Task: estimate the DD-RSH-CAM, with the vacuum from r2SCAN+rVV10 result for Li2OsO5(110) (space group I4mm, #107).
Answer: depth of the valence band maximum below the vacuum level from DD-RSH-CAM 9.31 eV and E_vac − E_CBM (DD-RSH-CAM) 5.29 eV